Calculated properties

With HSE06, we obtain for As in place of Si at the interface of Y3Si5(0001) on Si(111) (1.3×10¹⁴ per cm²) (remark: a lone dopant may differ; an idealized interface; the same calculation in r2SCAN failed its lab check) an E_seg (from bulk Si) of -0.87 eV, an interfacial segregation energy relative to bulk Y₃Si₅ of 0.56 eV, a site energy inside Y₃Si₅ with respect to that inside Si of -1.43 eV and a change in n-type Schottky barrier height (doped − undoped) of -0.01 eV.